* Hf1 Mo1 N2 [No. 62]: hybrid DFT (HSE06) unit cell volume 171.2 Å³, number of atoms in the cell 16